{"compound": "alpha-magnesium dihydride", "space_group": "P4_2/mnm, no. 136", "method": "DFT (PBEsol)", "remark": "doubtful", "mean linear thermal expansion coefficient at 300 K [10⁻⁶/K]": 3.893, "thermal expansion coefficient across the c axis at 300 K [10⁻⁶/K]": 2.143, "thermal expansion coefficient along the c axis at 300 K [10⁻⁶/K]": 7.394, "mean Grüneisen parameter at 300 K": 0.298}